According to r2SCAN, Hf2CoAu in P21/m has a shortest nearest-neighbor distance of 2.575 Å.